Simulation summary

Crystal; Space group; Method; Result
hexagonal hafnium disulphide; P6_3/mmc; r2SCAN+D4; "unit cell volume 136.1 Å³; number of atoms in the cell 6"
trigonal SnGaBi2Te6; P-3m1; r2SCAN+rVV10; "cell volume V 1993 Å³; number of atoms in the cell 60"
cubic Zn4SSe3; P-43m; DFT-PBEsol; "unit cell volume 172.6 Å³; number of atoms in the cell 8; volume per atom 21.58 Å³"
hexagonal ZnMgY; P-62m; DFT-r2SCAN; "unit cell volume 203.7 Å³; number of atoms in the cell 9"
monoclinic TeAsI; P2_1/m; r2SCAN+D4+SOC; volume of the unit cell (6 atoms) 200.6 Å³
rhombohedral Al2MgGeO6; R3; DFT-r2SCAN; "volume of the conventional unit cell (hexagonal axes) 269.7 Å³; number of atoms in the cell 30"
trigonal PuFePbO6; P-31c; r2SCAN+U; cell volume (18 atoms) 264.4 Å³
NiNbTe5; Cmcm; r2SCAN+rVV10; volume of the unit cell (28 atoms) 745.4 Å³